Calculated properties

- MnCo3Fe6Ni6 in I4mm, no. 107: HSE03 (remark: another spin order may be lower) net moment per formula unit 32.28 μB
- BaMn2Sb2 in I4/mmm: PBE0 (remark: in its own antiferromagnetic order) net moment per formula unit 0.00 μB
- Mn6Pt9Ga4 in P4/mmm: r²SCAN net moment per formula unit 0.00 μB
- CrTa9Nb2S6 in Pma2, no. 28: vdW-DF3-opt2 net moment per formula unit 0.00 μB
- MnSe2 (manganese diselenide) in Pa-3, no. 205: r²SCAN (remark: not the ground state) net moment per formula unit 2.96 μB
- Co4AlSi3 in Im-3m, no. 229: LDA (VWN) net moment per formula unit 2.03 μB
- TiFeO3 in R-3c, no. 167: SOGGA (remark: not the ground state) net moment per formula unit 3.99 μB
- CuNb8Mo3O30(O2) in P1, no. 1: r²SCAN (remark: the magnetic order is undecided) net moment per formula unit 1.00 μB
- BaTaRhO6 in P312, no. 149: r²SCAN (remark: other calculations of this phase find no net moment) net moment per formula unit 2.00 μB
- CsLiMoO4 (caesium lithium molybdate) in P3c1, no. 158: r2SCAN+U net moment per formula unit 0.00 μB
- C15 LaCo2 in Fd-3m, no. 227: HSE (remark: another spin order may be lower) net moment per formula unit 1.94 μB
- HfNi12Ga3 in P4/mmm, no. 123: r²SCAN (remark: the magnetic order is undecided) net moment per formula unit 2.60 μB